Ta4V2Au3C3 in C2/c by r2SCAN meta-GGA → unit cell volume 671.0 Å³, number of atoms in the cell 48, volume per atom 13.98 Å³
RbNa2ScF6 in P21 by r2SCAN meta-GGA → volume of the unit cell (Z = 2) 291.8 Å³
Ti₃Fe₂Zn in P4/mmm, #123 by r2SCAN meta-GGA → unit cell volume (6 atoms) 81.00 Å³
Ba₃CaIr₂Ag₂N₂ in Fmmm, #69 by HSE06 hybrid DFT → cell volume 962.3 Å³, number of atoms in the cell 40
chromous sulfide (CrS) in P6₃/mmc, #194 by MACE-MPA-0 (machine-learned potential) (remark: not the ground state) → conventional cell volume (4 atoms) 57.01 Å³, volume per atom 14.25 Å³
KTbGeS4 in P21 by r²SCAN+rVV10 → volume of the unit cell 348.2 Å³, number of atoms in the cell 14
silver vanadium trioxide (AgVO₃) in C2/m, #12 by r2SCAN meta-GGA → cell volume 285.8 Å³, number of atoms in the cell 20
NbAl2 in P6/mmm by r2SCAN meta-GGA → unit cell volume (Z = 1) 48.52 Å³
BiTaO4 in P21/c by r2SCAN meta-GGA → cell volume V (24 atoms) 327.1 Å³, volume per atom 13.63 Å³
SbTeSe₄ in P2/m, #10 by optB86b-vdW → cell volume (6 atoms) 161.0 Å³
LiGeP in R3m by DFT (PBEsol) → volume of the unit cell (hexagonal axes, Z = 3) 166.2 Å³, volume per atom 18.47 Å³
caesium auride (CsAu) in Fm3̄m, #225 by HSE06 hybrid DFT → conventional cell volume (8 atoms) 415.7 Å³, volume per atom 51.97 Å³